Computed values

## triclinic Hf3ZrO8 (P1)
G0W0 from r2SCAN results
calculated excess of the least direct gap over the band gap by G0W0, before the exciton: 0.29 eV

## monoclinic Ca2Ti3O8 (C2/m)
G0W0 from r2SCAN results
calculated excess of the least direct gap over the band gap by G0W0, before the exciton: 0.18 eV